When substitutional P on the Si site in amorphous Si–O (33.3 at.% Si and 66.7 at.% O) (mean of the individual site values) is calculated with hybrid DFT (HSE06) (remark: this method failed its lab check; a learned potential made the glass; HSE06 spreads holes too much in silica), the Hubbard correlation energy U_eff of the center with charge 0 is -0.75 eV.
When substitutional Pt on the Si site in amorphous Si–N–O (36.4 at.% Si, 18.2 at.% N and 45.5 at.% O) (mean of the individual site values) is calculated with hybrid DFT (HSE06) (remark: this method failed its lab check in oxides; a learned potential made the glass; HSE06 spreads holes too much in silica), the Hubbard correlation energy U_eff of the center with charge -1 is 1.48 eV.
When substitutional Ag on the In site in amorphous In–Ga–Zn–O (14.3 at.% In, 14.3 at.% Ga, 14.3 at.% Zn and 57.1 at.% O) (mean of the individual site values) is calculated with hybrid DFT (HSE06) (remark: this method failed its lab check; a learned potential made the glass), the Hubbard correlation energy U_eff of the center with charge -1 is 0.50 eV.
When a N interstitial in amorphous silicon-nitrogen (42.9 at.% Si and 57.1 at.% N) (mean of the individual site values) is calculated with hybrid DFT (HSE06) (remark: this method failed its lab check in oxides; a learned potential made the glass), the Hubbard correlation energy U_eff of the center with charge 0 is 0.49 eV, the Hubbard correlation energy U_eff of the center with charge -1 is 1.91 eV and the Hubbard correlation energy U_eff of the center with charge -2 is -0.89 eV.